Computed values

Formula; Space group; System; Method; Result
C6H5Cu2N5; P21/c; -; r²SCAN+rVV10; "energy above hull 219 meV/atom; cohesive energy 4.95 eV/atom; density 2.32 g/cm³"
trigonal RbNa₂Al₄Ti₆N₁₃; No. 156; -; r²SCAN+rVV10; "share of the equilibrium shape on its main form of face 61 %; formation energy of a 5 nm particle -1.402 eV per atom; sphericity of the equilibrium shape 0.71"
B2 RhAl; No. 221; (111)-plane biaxial strain: +1%; DFT (r2SCAN); lowest optical phonon at the zone centre (negative if imaginary) 273.2 cm⁻¹
monoclinic ThHfO₄; No. 13; point defect Va_O; the study of a defect in DD-RSH-CAM (with r²SCAN+rVV10's lattice and size correction); "defect's acceptor level by DD-RSH-CAM, above the valence-band top 6.13 eV; defect's deepest level by DD-RSH-CAM, from the nearer band edge 2.97 eV"